{"compound": "ScCuS2", "space_group": "P-421m", "method": "MS1", "unit cell volume (Z = 2) [Å³]": 143.6, "volume per atom [Å³]": 17.95}
{"compound": "Li4MgZn3As4", "space_group": "No. 215", "method": "PBEsol", "unit cell volume (12 atoms) [Å³]": 211.0}
{"compound": "LiCuB2C2", "space_group": "No. 44", "method": "PBEsol", "unit cell volume (24 atoms) [Å³]": 193.4}
{"compound": "MoSn4S10", "space_group": "P-3m1", "method": "vdW-DF-cx", "unit cell volume (15 atoms) [Å³]": 321.2}